r2SCAN gives Co2ZnGa2 (No. 127) a bulk modulus of 145 GPa.
r2SCAN predicts that Zr3Cr2Mn7 (No. 166) has a bulk modulus of 82 GPa.